Computed values

[r²SCAN+rVV10] MoO₂(101̄) (P2₁/c)/BaSiN₂(010) (Cmce) (remark: this method failed a lab check: work of separation): work of separation (WoS) = 0.91 J m-2
[r²SCAN+rVV10] Ta₂C(011̄1) (P3̄m1)/TaSb₂(201̄) (C2/m): work of separation (WoS) = 2.41 J m-2, minimum distance across the interface d_min = 2.66 Å, contact potential Vc = -0.31 eV